With LAK, we obtain for GeSb2Te4 (GST124) (R-3m) a conventional cell volume (hexagonal axes) of 671.8 Å³ and a number of atoms in the cell of 21.
With DFT-PBEsol, we obtain for BaZrSn2O6 (P4mm) a conventional cell volume (Z = 1) of 141.7 Å³ and a volume per atom of 14.17 Å³.
With PET-OMAD-S+D3(BJ) (machine-learned potential), we obtain for ZrI4 (zirconium tetraiodide) (P2/c) a conventional cell volume of 353.3 Å³ and a number of formula units Z of 2.
Calculations on YSc2Al2Sb5 (R3m) with MACE-MPA-0 (machine-learned potential) yield a conventional cell volume (hexagonal axes, Z = 3) of 771.3 Å³ and a volume per atom of 25.71 Å³.
With MACE-MPA-0 (machine-learned potential), we obtain for Cd2SeTe (R3m) a conventional cell volume (hexagonal axes) of 400.8 Å³ and a number of formula units Z of 3.
With r²SCAN+rVV10, we obtain for HgAu2Te2 (C2/m) a conventional cell volume of 289.0 Å³ and a number of atoms in the cell of 10.
With SCAN+rVV10, we obtain for SrMg2Sb2 (I4/mmm) a conventional cell volume of 289.2 Å³, a number of atoms in the cell of 10 and a volume per atom of 28.92 Å³.
With DFT (r2SCAN), we obtain for La4ScGaAl2O12 (R-3) a conventional cell volume (hexagonal axes, 60 atoms) of 703.2 Å³.